Calculated properties

With AM05, we obtain for ZnCd5Te6 (space group P31m, #157) an excess enthalpy over a mechanical mixture of P63mc ZnTe and P63mc CdTe of 2.057 meV atom⁻¹.